Calculated properties

[r2SCAN+rVV10] Li₂PbGeS₄ (space group I4̄2m): formation energy from the elements = -0.96 eV/atom
[r2SCAN+rVV10] Si–C–H glass (14 at.% Si, 71 at.% C and 15 at.% H, 2.812 g/cm3) (remark: a learned potential made the glass; the glass is under strong stress; this method failed its lab check; its conductivities tend to be low): thermal conductivity at 600 K from Allen-Feldman theory = 1.86 W/(m K)